1. ScSbO4 in Cmmm, orthorhombic: MACE-MPA-0 (machine-learned potential) lowest zone-center optical phonon frequency (negative if imaginary) 127.0 1/cm
2. rocksalt rubidium iodide in Fm-3m, cubic: PBEsol static dielectric constant κ 5.3 [experiment: static permittivity = 4.9]